At the r2SCAN+U+rVV10 level, CsCdVBr6 (space group C2) shows a DOS effective mass md* of the conduction band of 8.6 m_e, an effective conduction band density of states (300 K) of 6.3e+20 cm⁻³, a separation between the lowest conduction band and the next one of the same spin of 1.21 eV, an effective mass of holes of 23 m_e, a mh* (DOS) of 13 m_e and a hole effective density of states (Nv) at 300 K of 1.2e+21 cm⁻³.

According to r2SCAN+U, Cu₂Fe₅(PO₄)₆ (space group P-1) has a DOS effective mass md* of the conduction band of 17 m_e, an effective conduction band density of states (300 K) of 1.7e+21 cm⁻³, a separation between the lowest conduction band and the next one of the same spin of 0.00 eV, a mh* (DOS) of 15 m_e, a hole effective density of states (Nv) at 300 K of 1.4e+21 cm⁻³ and an E(VB) − E(VB−1) in the spin channel of the valence-band maximum of 0.95 eV.

At the r2SCAN+rVV10 level, cesium sodium bismuth chloride (space group Fm-3m) shows a DOS effective mass md* of the conduction band of 1.7 m_e, an effective conduction band density of states (300 K) of 5.8e+19 cm⁻³, an energy separation to the next conduction band of 0.62 eV, an effective mass of holes of 2.8 m_e, a mh* (DOS) of 8.9 m_e and a hole effective density of states (Nv) at 300 K of 6.6e+20 cm⁻³.

According to r2SCAN+U, La₂NiGeO₆ (space group C2/m) has a DOS effective mass md* of the conduction band of 2.9 m_e, an effective conduction band density of states (300 K) of 1.3e+20 cm⁻³, a separation between the lowest conduction band and the next one of the same spin of 0.37 eV, an effective mass of holes of 1.3 m_e, a mh* (DOS) of 2.7 m_e and a hole effective density of states (Nv) at 300 K of 1.1e+20 cm⁻³.

At the r2SCAN+rVV10 level, rock-salt SrSe (space group Fm-3m) shows a DOS effective mass md* of the conduction band of 0.97 m_e, an effective conduction band density of states (300 K) of 2.4e+19 cm⁻³, an energy separation to the next conduction band of 3.24 eV, an effective mass of holes of 0.81 m_e, a mh* (DOS) of 1.7 m_e and a hole effective density of states (Nv) at 300 K of 5.7e+19 cm⁻³.

According to DFT (r2SCAN), Ca₂AgPuO₆ (space group C2/m) has a DOS effective mass md* of the conduction band of 6.1 m_e, an effective conduction band density of states (300 K) of 3.7e+20 cm⁻³, a separation between the lowest conduction band and the next one of the same spin of 0.07 eV, an effective mass of holes of 4.2 m_e, a mh* (DOS) of 7.7 m_e and a hole effective density of states (Nv) at 300 K of 5.4e+20 cm⁻³.

At the DFT (r2SCAN) level, TlPr(SeO₃)₂ (space group C2/c) shows a DOS effective mass md* of the conduction band of 2.0 m_e, an effective conduction band density of states (300 K) of 7.2e+19 cm⁻³, an energy separation to the next conduction band of 0.22 eV, an effective mass of holes of 3.0 m_e, a mh* (DOS) of 7.3 m_e and a hole effective density of states (Nv) at 300 K of 5e+20 cm⁻³.

At the r2SCAN+U level, BeNiGe₂O₆ (space group C2/c) shows a DOS effective mass md* of the conduction band of 0.41 m_e, an effective conduction band density of states (300 K) of 6.5e+18 cm⁻³, a separation between the lowest conduction band and the next one of the same spin of 0.35 eV, an effective mass of holes of 9.5 m_e, a mh* (DOS) of 7.5 m_e and a hole effective density of states (Nv) at 300 K of 5.2e+20 cm⁻³.

At the DFT (r2SCAN) level, NaTiVS₄ (space group Cm) shows a DOS effective mass md* of the conduction band of 1.2 m_e, an effective conduction band density of states (300 K) of 3.4e+19 cm⁻³, a separation between the lowest conduction band and the next one of the same spin of 0.11 eV, an effective mass of holes of 1.3 m_e, a mh* (DOS) of 4.8 m_e and a hole effective density of states (Nv) at 300 K of 2.6e+20 cm⁻³.

According to r2SCAN+rVV10, KGaSb₄ (space group Pnma) has a DOS effective mass md* of the conduction band of 0.32 m_e, an effective conduction band density of states (300 K) of 4.4e+18 cm⁻³, an energy separation to the next conduction band of 0.00 eV, an effective mass of holes of 0.35 m_e, a mh* (DOS) of 0.51 m_e and a hole effective density of states (Nv) at 300 K of 9e+18 cm⁻³.

According to DFT (r2SCAN), AcRuO4Cl (space group C2/m) has a DOS effective mass md* of the conduction band of 13 m_e, an effective conduction band density of states (300 K) of 1.1e+21 cm⁻³, a separation between the lowest conduction band and the next one of the same spin of 0.00 eV, an effective mass of holes of 7.9 m_e, a mh* (DOS) of 7.0 m_e and a hole effective density of states (Nv) at 300 K of 4.7e+20 cm⁻³.

At the r2SCAN+rVV10 level, K₂CdZnAs₂ (space group Ibam) shows a DOS effective mass md* of the conduction band of 0.41 m_e, an effective conduction band density of states (300 K) of 6.5e+18 cm⁻³, an energy separation to the next conduction band of 0.16 eV, an effective mass of holes of 0.59 m_e, a mh* (DOS) of 1.6 m_e and a hole effective density of states (Nv) at 300 K of 5e+19 cm⁻³.